Calculated properties

hexagonal Mg2PdGa (P63/mmc) / DFT (r2SCAN) / electrons per atom (filled shells, Pd 4d) 9.4 / band centre from the Fermi level (filled shells, Pd 4d) -3.60 eV / electrons per atom (filled shells, Ga 4s) 1.5 / band centre from the Fermi level (filled shells, Ga 4s) -6.44 eV / electrons per atom (filled shells, Ga 4p) 3.0 / band centre from the Fermi level (filled shells, Ga 4p) -2.65 eV
triclinic Pb2CoTeO6 (P-1) / r2SCAN+U / electrons per atom (filled shells, Pb 6s) 1.9 / band centre from the valence band top (filled shells, Pb 6s) -5.55 eV / electrons per atom (filled shells, Pb 6p) 0.9 / band centre from the valence band top (filled shells, Pb 6p) -3.36 eV / electrons per atom (filled shells, Co 3d) 7.1 / band centre from the valence band top (filled shells, Co 3d) -2.71 eV
tetragonal Y2NiIr3Ga4 (P-4m2) / DFT (r2SCAN) / electrons per atom (filled shells, Y 4d) 1.9 / band centre from the Fermi level (filled shells, Y 4d) -2.96 eV / electrons per atom (filled shells, Ni 3d) 8.8 / band centre from the Fermi level (filled shells, Ni 3d) -1.88 eV / electrons per atom (filled shells, Ir 5d) 8.1 / band centre from the Fermi level (filled shells, Ir 5d) -2.83 eV
triclinic C13H10CuN2O6 (P-1) / r2SCAN+rVV10 / electrons per atom (filled shells, N 2p) 3.5 / band centre from the valence band top (filled shells, N 2p) -5.17 eV / electrons per atom (filled shells, H 1s) 0.6 / band centre from the valence band top (filled shells, H 1s) -6.46 eV / electrons per atom (filled shells, Cu 3d) 9.3 / band centre from the valence band top (filled shells, Cu 3d) -2.19 eV
trigonal Tl3CdNp2O9 (P-3m1) / r2SCAN+U / electrons per atom (filled shells, Np 6d) 1.7 / band centre from the Fermi level (filled shells, Np 6d) -3.71 eV / electrons per atom (filled shells, Np 5f) 3.6 / band centre from the Fermi level (filled shells, Np 5f) -1.57 eV / electrons per atom (filled shells, O 2p) 4.6 / band centre from the Fermi level (filled shells, O 2p) -2.15 eV
rhombohedral Ca2LaZn2Ge2 (R-3m) / r2SCAN+rVV10 / electrons per atom (filled shells, La 5d) 2.4 / band centre from the Fermi level (filled shells, La 5d) -2.21 eV / electrons per atom (filled shells, La 4f) 0.2 / band centre from the Fermi level (filled shells, La 4f) -1.81 eV / electrons per atom (filled shells, Zn 3d) 9.9 / band centre from the Fermi level (filled shells, Zn 3d) -7.74 eV
Bi3AlTe6 (Cmc21) / r2SCAN+rVV10 / electrons per atom (filled shells, Bi 6s) 2.0 / band centre from the valence band top (filled shells, Bi 6s) -10.77 eV / electrons per atom (filled shells, Bi 6p) 2.5 / electrons per atom (filled shells, Al 3p) 1.9 / electrons per atom (filled shells, Te 5s) 1.8 / band centre from the valence band top (filled shells, Te 5s) -10.65 eV
Y2RuGa3 (P63/mmc) / DFT (r2SCAN) / electrons per atom (filled shells, Y 4d) 2.0 / band centre from the Fermi level (filled shells, Y 4d) -2.25 eV / electrons per atom (filled shells, Ru 4d) 7.4 / band centre from the Fermi level (filled shells, Ru 4d) -1.98 eV / electrons per atom (filled shells, Ga 4s) 1.0 / band centre from the Fermi level (filled shells, Ga 4s) -6.75 eV
trigonal Ti3VGa2N2 (P3m1) / DFT (r2SCAN) / electrons per atom (filled shells, Ga 4p) 2.3 / band centre from the Fermi level (filled shells, Ga 4p) -3.17 eV / electrons per atom (filled shells, N 2p) 4.1 / band centre from the Fermi level (filled shells, N 2p) -5.81 eV
monoclinic RhPt2Ge4 (C2/m) / DFT (r2SCAN) / electrons per atom (filled shells, Ge 4p) 2.6 / band centre from the Fermi level (filled shells, Ge 4p) -3.93 eV
trigonal Ba2Pt4InSn (P-3m1) / DFT (r2SCAN) / electrons per atom (filled shells, In 5p) 2.3 / band centre from the Fermi level (filled shells, In 5p) -3.20 eV / electrons per atom (filled shells, Sn 5s) 1.5 / band centre from the Fermi level (filled shells, Sn 5s) -8.10 eV / electrons per atom (filled shells, Sn 5p) 3.0 / band centre from the Fermi level (filled shells, Sn 5p) -3.41 eV
monoclinic Sr5Ca3Mn7TiO24 (Cm) / r2SCAN+U / electrons per atom (filled shells, Mn 3d) 4.8 / band centre from the valence band top (filled shells, Mn 3d) -4.24 eV / electrons per atom (filled shells, Ti 3d) 2.0 / band centre from the valence band top (filled shells, Ti 3d) -3.53 eV / electrons per atom (filled shells, O 2p) 5.1 / band centre from the valence band top (filled shells, O 2p) -2.45 eV